First-principles data

1. AsB₂P [P4̄m2], -0.75% biaxial strain in the (100) plane: DD-r²SCANH calculated electronic band gap 1.79 eV
2. Au₅Bi₄ [I4/mmm]: r²SCAN mean Au Bader volume 22.2 Å^3, mean Bi Bader volume 25.4 Å^3